crystal	symmetry	case	method	remark	highest-frequency Γ mode without LO–TO splitting [1/cm]
CuGaC₄N₄	P-43m	+1.5% uniaxial strain along [111]	r²SCAN	without LO-TO splitting	2283
AlInGa2As3Sb	Amm2	+4.5% biaxial strain in the (001) plane	r²SCAN	without LO-TO splitting	302
V2O3(OH)2	C2/m	-	r2SCAN+U+rVV10	without LO-TO splitting	2922
MgAg₂GeSe₄	I-4	-	GGA-PBEsol	without LO-TO splitting	274
LaTaSi3	P63/mmc	-	PET-OMAD-S (machine-learned potential)	without LO-TO splitting	498
MgHf₂C	R-3m	-	GGA-PBEsol	without LO-TO splitting	607
VSi₂C₃	P3m1	-	PET-OMat-S (machine-learned potential)	without LO-TO splitting	787
LaNiCu2	R-3m	-	SevenNet-0 (machine-learned potential)	without LO-TO splitting	222
Mn2B	I4/mcm	+2% biaxial strain in the (100) plane	r²SCAN	without LO-TO splitting	624
stannite Cu2MnSnS4	I-42m	+1.5% biaxial strain in the (110) plane	GGA-PBEsol	without LO-TO splitting	322
alpha-strontium metasilicate	-	+1.2% biaxial strain in the (001) plane	GGA-PBEsol	without LO-TO splitting	1118
ordered Sr₀.₂₅Ca₀.₇₅S	Cmmm	-	BEEF-vdW	without LO-TO splitting	266
NiRhAl₂	P4/mmm	-	AM05	without LO-TO splitting	367
BaSeF	C2/m	-	r2SCAN+rVV10	without LO-TO splitting	288
BaAs2Nb2O9	I4/mmm	-	MACE-MPA-0+D3(BJ) (machine-learned potential)	without LO-TO splitting	887
Dy₃NTe₃	P2₁/c	-	r2SCAN+rVV10	without LO-TO splitting	572
ordered In₀.₅Ga₀.₅N	P3m1	-	r²SCAN	without LO-TO splitting	661
CdAl₂O₄ (cadmium aluminum oxide)	Imma	-	HSE03	without LO-TO splitting	737
Ti₂Li	I4/mmm	-	PET-OMAD-S (machine-learned potential)	without LO-TO splitting	328
Rb₂NaScBr₆	Fm-3m	-	r2SCAN+rVV10	has imaginary modes; without LO-TO splitting	254
K3MgZnBiO6	C2	-	GGA-PBEsol	without LO-TO splitting	530
Sr₆Co(CN₂)₂N₃	P2₁2₁2	-	r²SCAN	without LO-TO splitting	2056
GaNbO4	F-43m	-	GGA-PBEsol	without LO-TO splitting	1015
ScZr₂Zn	I-4m2	-	r²SCAN	without LO-TO splitting	232
Cs2MoSe4	Pnma	-	r2SCAN+rVV10	without LO-TO splitting	366
YTaPb	P4/nmm	-	HISS	without LO-TO splitting	179
CdTl4P4S	R3m	-	GGA-PBEsol	without LO-TO splitting	305
CaBi2	P21/m	on the lattice of CaSb2	GGA-PBEsol	without LO-TO splitting	208
CoRuAu₂	I-4m2	-	HSE12s	without LO-TO splitting	178
Te₂Se	R3m	at 0.5 GPa	r2SCAN+D3(BJ)	without LO-TO splitting	206
Pt₄Au	I4/m	-	EAM (force field)	without LO-TO splitting	138
Ca3BAsO3	P63/mmc	-	GGA-PBEsol	without LO-TO splitting	1280